Calculated properties

Mg<sub>15</sub>CdO<sub>16</sub> [Cmmm] by HSE06 => average volume per atom 9.5 Å^3/atom